Calculated properties

When K4Au4Se3S (Pm) is calculated with WC (remark: doubtful: it includes the strain energy of another functional's geometry), the ΔH$_{mix}$ relative to KAuS (Pnma) and KAuSe (Pnma) is 1.005 meV per atom.

We ran r2SCAN+SOC on hole carriers in ordered InSe$_{0.5}$S$_{0.5}$ (R3m) (remark: The undoped crystal's own electrons and holes change the coefficient by 10 μV/K or more up to 10¹⁸ per cm³ at 300 K, up to 10¹⁹ at 600 K and up to 10²⁰ at 900 K, and the second set's often at heavier doping and lower temperature too. Those values, of which some even have their sign reversed, hang on the gap, and on giving electrons and holes the same relaxation time. r2SCAN usually makes a gap too narrow. HSE06 gives these bands a gap of 0.49 eV) and found that its Seebeck coefficient S at room temperature and doping concentration 1e+18 cm⁻³ is 472 μV/K, its Seebeck coefficient S at room temperature and doping concentration 1e+19 cm⁻³ is 295 μV/K, its Seebeck coefficient S at room temperature and doping concentration 1e+20 cm⁻³ is 118 μV/K and its Seebeck coefficient S at room temperature and doping concentration 1e+21 cm⁻³ is 29 μV/K.

When Ca$_{3}$Cr$_{2}$O$_{7}$ (Cmc2$_{1}$) is calculated with r2SCAN+U shifted to the HSE06 gap, the refractive index for 589 nm light polarised parallel to the a-axis is 2.66, the refractive index n$_{b}$ at 589 nm is 2.43 and the c-axis refractive index at 589 nm is 2.53.

We ran r²SCAN on As$_{2}$Mg$_{2}$PSbSi$_{2}$ (C2) (biaxially strained by +3% in the (001) plane) and found that its energy difference ΔE with respect to the unstrained lattice is 14.79 meV per atom and its avg. in-plane stress (+ = tension) is 3.187 GPa.

We ran r²SCAN on Ge$_{4}$La$_{2}$NiRh (Amm2) and found that its 4d orbital population per Rh atom (occupied states) is 8.4, its DOS-weighted average of E − E$_{F}$ over occupied Rh 4d states is -2.79 eV, its 4s orbital population per Ge atom (occupied states) is 1.4, its DOS-weighted average of E − E$_{F}$ over occupied Ge 4s states is -8.81 eV, its 4p orbital population per Ge atom (occupied states) is 2.8 and its DOS-weighted average of E − E$_{F}$ over occupied Ge 4p states is -3.03 eV.

We ran HSE06+SOC on AsS$_{2}$Te (P1) and found that its intrinsic Seebeck coefficient at 900 K is -314 μV/K.

When Y2NiPt2 (Immm) is calculated with r²SCAN, the main component V$_{zz}$ of the EFG tensor at Y is -5.25 ×10²¹ V/m², the EFG asymmetry parameter η at the Y site is 0.41, the main component V$_{zz}$ of the EFG tensor at Ni is 2.53 ×10²¹ V/m², the EFG asymmetry parameter η at the Ni site is 0.45, the abs(C$_{Q}$) for Ni is 9.90 MHz and the highest pure quadrupole resonance frequency of nickel is 5.12 MHz.

When BiCrO$_{6}$Te (P-31c) is calculated with r2SCAN+U, the energy above the hull (EAH) is 0.0 meV per atom, the density is 6.95 g cm⁻³ and the formation enthalpy with spin-orbit coupling is -1.581 eV/atom.

We ran PBEsol+DMFT on Ge$_{2}$IrRhSr (I-4m2) (biaxially strained by +1.5% in the (110) plane) and found that its largest screened d-shell local moment in the paramagnetic phase is 0.040 μ_B, its maximum instantaneous local moment of a d shell is 1.155 μ_B and its quasiparticle mass enhancement 1/Z is 1.025.

We ran r²SCAN on Ca$_{2}$Cs$_{3}$F$_{9}$K (P-3m1) and found that its average Bader volume of Cs is 35.7 Å^3, its average Bader volume of K is 17.6 Å^3, its average Bader volume of Ca is 11.3 Å^3 and its average Bader volume of F is 17.3 Å^3.

When Ca$_{4}$NiO$_{6}$ (R-3c) is calculated with r2SCAN+U, the averaged Ca self-IFC is 145 N/m, the averaged Ni self-IFC is 515 N/m and the averaged O self-IFC is 168 N/m.

We ran HSE on CaGeO$_{6}$Se (P-31c) and found that its computed minimum direct band gap is 5.09 eV and its computed band gap with SOC is 5.00 eV.

We ran r2SCAN+rVV10 on AsLaY (I4/mmm) and found that its unscreened Drude plasma frequency ħω_p is 3.91 eV, its lowest unscreened intraband plasma energy over electric-field directions is 1.97 eV, its lowest plasmon frequency is 12.84 eV, its plasmonic figure of merit −ε′/ε″ at 633 nm is 0.00, its solar-weighted absorptance of an optically thick sample is 46 % and its luminous transmittance of a 10 nm thick film is 41 %.

When Au$_{4}$Pt (R-3m) is calculated with G0W0 from r2SCAN, the G0W0 electron lifetime at 2 eV is 14.3 fs, the λ$_{IMFP}$ of electrons at an energy of 2 eV (G0W0) is 18.7 nm, the λ$_{IMFP}$ of electrons at an energy of 5 eV (G0W0) is 3.8 nm, the inelastic lifetime τ of 2 eV holes in the G0W0 approximation is 7.2 fs and the inelastic scattering length of holes at 2 eV in the G0W0 approximation is 2.6 nm.

When Ag$_{4}$Y$_{3}$Zn$_{2}$ (C2/m) is calculated with r²SCAN, the ε″ (interband, 0.5 eV) is 104, the ε″ (interband, 0.75 eV) is 60, the ε″ (interband, 1 eV) is 39, the ε″ (interband, 1.25 eV) is 23, the ε″ (interband, 1.5 eV) is 18 and the ε″ (interband, 2 eV) is 9.8.

We ran OFR2 on Sb$_{3}$Se$_{2}$TeY$_{6}$ (C2/m) and found that its formation energy is -1.55 eV/atom.

We ran r2SCAN with HSE06 band edges on S substituting for F in BBaFO$_{3}$Zn (P-6) (remark: further charges may be stable) and found that its (3+/+) transition level above the valence band is 0.92 eV and its (3+/+) transition level below the conduction band is 4.55 eV.

When MgAl2SiN4 (Pc) is calculated with HSE, the magnetic moment is 0.00 μB per atom.

When InGeS3 (P-31m) is calculated with r²SCAN, the electronic part of the relative permittivity at the r²SCAN level is 6.58.

We ran r²SCAN on AlGePt$_{2}$Sr (P4/nmm) and found that its unscreened Drude plasma frequency ħω_p is 5.05 eV, its lowest unscreened intraband plasma energy over electric-field directions is 3.95 eV, its lowest plasmon frequency is 14.31 eV, its plasmonic figure of merit −ε′/ε″ at 633 nm is 1.1, its solar-weighted absorptance of an optically thick sample is 35 % and its luminous transmittance of a 10 nm thick film is 45 %.

When Y2GeCl2 (P-3m1) is calculated with HSE, the computed bandgap in the monolayer limit is 0.55 eV.

We ran r2SCAN with HSE06 band edges on an O self-interstitial in CoNbO$_{4}$ (C2/m) (in equilibrium with the competing phases the host would decompose into) (remark: further charges may be stable) and found that its defect formation energy ΔH$_{D}$,q (q = 0, E$_{F}$ = E$_{V}$) is 2.19 eV and its defect formation energy ΔH$_{D}$,q (q = -2, E$_{F}$ = E$_{V}$) is 6.78 eV.

We ran r2SCAN+rVV10 on amorphous Si-Ca-O-N (cation ratio Si:Ca = 75:25, N/(N+O) = 0.18) (remark: a learned potential made the glass) and found that its harmonic vibrational heat capacity per unit mass at 100 K is 0.260 J/(g K), its harmonic vibrational heat capacity per unit mass at 150 K is 0.410 J/(g K), its harmonic vibrational heat capacity per unit mass at 200 K is 0.534 J/(g K), its harmonic vibrational heat capacity per unit mass at 250 K is 0.637 J/(g K), its harmonic vibrational heat capacity per unit mass at room temperature is 0.721 J/(g K) and its harmonic vibrational heat capacity per unit mass at 400 K is 0.847 J/(g K).

We ran r²SCAN on Zr3Ru5B2 (P4/mbm) and found that its main component V$_{zz}$ of the EFG tensor at B is 0.09 ×10²¹ V/m², its EFG asymmetry parameter η at the B site is 0.61, its abs(C$_{Q}$) for B is 0.084 MHz and its highest pure quadrupole resonance frequency of boron is 0.044 MHz.

When Rh$_{6}$Si$_{4}$Sr (P-6m2) is calculated with r²SCAN, the mean atomic volume is 14.7 Å3/atom.

We ran r²SCAN on the (100) surface of RhY$_{3}$ (Pnma) (terminated by 2 Y over Rh) and found that its half the trace of the surface stress tensor (tensile positive) is 1.5 N/m.

We ran r²SCAN on SrMg2Pt (Cmcm) and found that its plasma frequency is 4.3 eV, its root-mean-square Fermi velocity is 0.52 ×10⁶ m/s, its density of states at the Fermi level for both spins is 0.63 per eV per atom, its λ is 0.38, its λ$_{tr}$ is 0.35 and its energy below which phonons contribute 50% of the transport coupling constant λ$_{tr}$ is 11 meV.

We ran r²SCAN on Co$_{2}$Si$_{2}$Zr (I4/mmm) and found that its volume-specific absorption cross-section σ$_{abs}$/V of a small sphere in H₂O (400–700 nm) is 16 μm²/μm³ and its volume-specific absorption cross-section σ$_{abs}$/V of a small sphere in H₂O (700–1350 nm) is 6.6 μm²/μm³.

We ran HSE06+SOC on electrons in CaLaBiTe (R3m) and found that its Seebeck coefficient S at T = 900 K and doping concentration 1e+18 cm⁻³ is -99 μV/K, its Seebeck coefficient S at T = 900 K and doping concentration 1e+19 cm⁻³ is -139 μV/K, its Seebeck coefficient S at T = 900 K and doping concentration 1e+20 cm⁻³ is -198 μV/K and its Seebeck coefficient S at T = 900 K and doping concentration 1e+21 cm⁻³ is -75 μV/K.

We ran PET-MAD-S 1.6 (machine-learned potential) on Ag$_{2}$CdS$_{4}$Zr (I-42m) (biaxially strained by -1.5% in the (100) plane) and found that its minimum optical phonon frequency ω$_{min}$ at the Γ point (imaginary modes negative) is 35.36 cm⁻¹.

We ran HSEsol on Cs12Pb11CuBr24Cl12 (P-1) and found that its density is 4.86 g cm⁻³ and its ΔE vs. competing phases is 17 meV per atom.

We ran r2SCAN+rVV10 on Bi$_{3}$Cl$_{4}$GdO$_{4}$ (Pmm2) and found that its magnetic moment is 0.00 μB per atom.